Sr$_{3}$GeO$_{5}$ in P4/ncc, No. 130, vacancy on the Ge sublattice
functional: r²SCAN with HSE06 band edges
no. of unpaired e⁻ (charge -4): 0.00

hafnium(IV) sulfide (HfS$_{2}$) in P6$_{3}$/mmc, No. 194, substitutional Al impurity at the Hf site
functional: r²SCAN+rVV10 with HSE06 band edges
no. of unpaired e⁻ (charge +1): 0.00
no. of unpaired e⁻ (charge 0): 1
no. of unpaired e⁻ (charge -1): 0.00

cassiterite (tin(IV) oxide), substitutional As impurity at the O site
functional: r²SCAN with HSE06 band edges
remark: further charges may be stable
no. of unpaired e⁻ (charge +3): 0.00
no. of unpaired e⁻ (charge +1): 0.00
no. of unpaired e⁻ (charge 0): 1

Na2Ge3P3 in C2/m, Ge vacancy, site 4i at 0.33 0 0.24
functional: r²SCAN with HSE06 band edges
remark: further charges may be stable
no. of unpaired e⁻ (charge +1): 1
no. of unpaired e⁻ (charge 0): 0.00
no. of unpaired e⁻ (charge -2): 0.00